Computed values

| Compound | Space group | Method | Remark | Result |
|---|---|---|---|---|
| CoNi8 | P-3m1 | DFT-r2SCAN | - | conventional cell volume (9 atoms) 94.77 Å³; volume per atom 10.53 Å³ |
| wurtzite indium(III) nitride | - | PET-MAD-S 1.6 (machine-learned potential) | - | conventional cell volume 62.19 Å³; number of atoms in the cell 4 |
| Na2InGaTe4 | I-4 | r2SCAN+rVV10 | - | conventional cell volume 560.6 Å³; number of formula units Z 2 |
| ScHfSi | P4/nmm | DFT-r2SCAN | - | conventional cell volume (6 atoms) 120.7 Å³ |
| Ca3Ag2AuPSb2 | Amm2 | BEEF-vdW | - | conventional cell volume (Z = 2) 436.1 Å³ |
| cubic Cr (chromium metal) | Im-3m, No. 229 | DFT-PBEsol | doubtful | conventional cell volume 22.23 Å³; number of atoms in the cell 2 |
| HgZn15 | P-6m2 | r2SCAN+rVV10 | - | conventional cell volume (16 atoms) 237.4 Å³ |
| rock-salt CdS | Fm-3m | MACE-MPA-0 (machine-learned potential) | - | conventional cell volume (8 atoms) 166.9 Å³; volume per atom 20.87 Å³ |
| orthorhombic SnPbSi2O8 | Cmm2, No. 35 | DFT-HSE06 | - | conventional cell volume (24 atoms) 243.1 Å³; volume per atom 10.13 Å³ |
| cubic MgYCuZn | F-43m, No. 216 | WC | - | conventional cell volume 285.8 Å³; number of formula units Z 4 |
| rhombohedral Y4PdCu2Zn | R-3m, No. 166 | DFT-PBEsol | - | conventional cell volume (hexagonal axes, 24 atoms) 496.7 Å³ |
| monoclinic La2TiO5 | P2_1/c, No. 14 | DFT-HSE06 | - | conventional cell volume (Z = 4) 499.2 Å³; volume per atom 15.60 Å³ |